compound, symmetry, system, theory, ground-state direct-exciton binding energy [eV], n at 589 nm including e–h interaction, experiment
cubic Cs₂SiF₆, "Fm3̄m, no. 225", fixed Cs₂GeF₆ cell, G0W0+BSE, 1.687, 1.420, "unstrained Cs2SiF6 (cubic, Fm-3m): refractive index = 1.391 (at 589 nm)"